First-principles data

Formula, Symmetry, Case, Functional, Volume per atom [Å3/atom]
Zr2N2Se, P63/mmc, -, r2SCAN meta-GGA, 15.3
MgCd2ZnO4, Amm2, -, SG4, 13.9
ordered Mg0.5Cd0.5Se, R3m, -, r2SCAN meta-GGA, 27.5
ordered Ta0.5Nb1.5Se, P4mm, +3% biaxial strain parallel to (001), vdW-DF3-opt2, 19.5